compound, symmetry, system, theory, remark, result
KZn4P3, #166, "Al on the Zn site, 6c site at fractional coordinates (0, 0, 0.41), growth optimized for forming this defect", r2SCAN with HSE06 band edges, further charges may be stable, "formation energy (charge +1, Fermi level at VBM) -0.29 eV; formation energy (charge 0, Fermi level at VBM) 0.90 eV"
ordered Rb0.5K0.5TlCu2Te2, #12, -, HISS, doubtful, conduction-band effective mass 0.38 m0
RhCu5, #65, "(100) surface plane, 3.7 Å thick layer", r²SCAN, -, surface energy γ 1.89 J/m²
MgPd5Si, #123, -, r²SCAN, -, average Mg Bader charge 1.62 e; average Pd Bader charge -0.53 e; average Si Bader charge 1.03 e